Calculated properties

- orthorhombic Ir2 Mn1 (space group Cmmm): BEEF-vdW (remark: other calculations of this phase find no net moment) net magnetic moment 2.51 μB/formula unit
- tetragonal Eu1 Ge2 Zn2 (space group I4/mmm): r2SCAN net magnetic moment 7.00 μB/formula unit